AMSET without the carriers' screening of phonons (r2SCAN's bands fitted to HSE06's, with spin-orbit coupling) gives mercurous tungstate [C2/c] a share of polar phonons in the pure crystal's scattering of holes at 900 K of 91 %, a ratio of the best axis's peak power factor with holes at 900 K by AMSET to the worst axis's at that doping of 3.2, a peak power factor with holes at 900 K by AMSET along the best axis of 5.9 μW/(cm K²), a conductivity with 10¹⁹ holes per cm³ at 900 K by AMSET of 3 S/cm and a mobility with 10¹⁹ holes per cm³ at 900 K by AMSET of 2 cm²/(V s).